First-principles data

Pb2ScNbO6 (space group P21/c) | r2SCAN | hull distance: 24 meV/atom | E_coh: 5.83 eV per atom | D_calc: 8.07 g/cm³ | formation energy with SOC: -2.446 eV per atom
NaGaGe (space group P63/mmc) | r2SCAN | hull distance: 6 meV/atom | E_coh: 2.81 eV per atom | D_calc: 3.91 g/cm³
Tl2MnCrBr6 (space group I4/m) | r²SCAN+U+rVV10 | hull distance: 33 meV/atom | D_calc: 5.76 g/cm³ | formation energy with SOC: -0.989 eV per atom
RbInP2Se7 (space group C2) | r²SCAN+rVV10 | hull distance: 30 meV/atom | E_coh: 3.16 eV per atom | D_calc: 4.19 g/cm³
Li2Te2O5 (space group Pccn) | r2SCAN | hull distance: 0.0 meV/atom | E_coh: 3.97 eV per atom | D_calc: 4.47 g/cm³ | formation energy with SOC: -1.527 eV per atom
NaInGe2Cl6 (space group C2/c) | r²SCAN+rVV10 | hull distance: 129 meV/atom | E_coh: 3.15 eV per atom | D_calc: 2.93 g/cm³
Sr2ZnSnO5 (space group Cmc21) | r2SCAN | hull distance: 67 meV/atom | E_coh: 4.85 eV per atom | D_calc: 5.91 g/cm³ | formation energy with SOC: -2.349 eV per atom
ordered RbMg1.5Hg0.5F6 (space group R-3m) | r2SCAN | hull distance: 62 meV/atom | E_coh: 3.84 eV per atom | D_calc: 3.97 g/cm³ | formation energy with SOC: -2.867 eV per atom
PtAu2F6 (space group P21/c) | r²SCAN+rVV10 | hull distance: 66 meV/atom | E_coh: 3.23 eV per atom | D_calc: 9.13 g/cm³ | formation energy with SOC: -1.108 eV per atom
K3Y2ScO6 (space group C2/m) | r2SCAN | hull distance: 13 meV/atom | E_coh: 5.66 eV per atom | D_calc: 3.96 g/cm³
Ba2FeO3Br (space group P4/nmm) | r²SCAN+U+rVV10 | hull distance: 0.0 meV/atom | D_calc: 5.85 g/cm³
K3LaTb2Se6 (space group C2/m) | r²SCAN+rVV10 (remark: 4f levels left out) | hull distance: 5 meV/atom | D_calc: 4.88 g/cm³
C10H8N2O4S (space group P-1) | r²SCAN+rVV10 | hull distance: 248 meV/atom | E_coh: 5.10 eV per atom | D_calc: 1.70 g/cm³
SrGe(PO4)2 (space group C2/m) | r2SCAN | hull distance: 0.0 meV/atom | E_coh: 5.48 eV per atom | D_calc: 3.97 g/cm³
Ba3CrU2O9 (space group Cm) | r²SCAN+U | hull distance: 28 meV/atom | D_calc: 7.75 g/cm³
Ti2Pt2GaSb (space group I-42d) | r2SCAN | hull distance: 0.0 meV/atom | E_coh: 5.31 eV per atom | D_calc: 9.99 g/cm³ | formation energy with SOC: -0.951 eV per atom
Sr2MgAu (space group R3m) | r2SCAN | hull distance: 63 meV/atom | E_coh: 2.60 eV per atom | D_calc: 4.39 g/cm³ | formation energy with SOC: -0.431 eV per atom
InS (space group C2/m) | r²SCAN+rVV10 | hull distance: 11 meV/atom | E_coh: 3.56 eV per atom | D_calc: 5.20 g/cm³ [measured: InS (orthorhombic, Pnnm): density 5.2 g/cm³ (298 K)]
SrZnCl4 (space group I41/a) | r²SCAN+rVV10 | hull distance: 0.0 meV/atom | E_coh: 3.67 eV per atom | D_calc: 3.28 g/cm³
TlCdRhCl6 (space group P312) | r²SCAN+rVV10 | hull distance: 44 meV/atom | E_coh: 3.07 eV per atom | D_calc: 4.24 g/cm³ | formation energy with SOC: -1.119 eV per atom
C12H10O12Pb3 (space group C2/c) | r²SCAN+rVV10 | hull distance: 115 meV/atom | E_coh: 5.12 eV per atom | D_calc: 4.22 g/cm³ | formation energy with SOC: -0.784 eV per atom
AgAlS2 (space group R3m) | r2SCAN | hull distance: 89 meV/atom | E_coh: 3.92 eV per atom | D_calc: 4.48 g/cm³ [measured: AgAlS2 (chalcopyrite, I-42d): density 3.94 g/cm³]
ordered Rb3AuI0.5Cl1.5 (space group C2/m) | r²SCAN+rVV10 | hull distance: 52 meV/atom | E_coh: 2.96 eV per atom | D_calc: 4.05 g/cm³ | formation energy with SOC: -1.436 eV per atom
YAcWO6 (space group P312) | r2SCAN | hull distance: 79 meV/atom | E_coh: 6.85 eV per atom | D_calc: 7.11 g/cm³ | formation energy with SOC: -3.210 eV per atom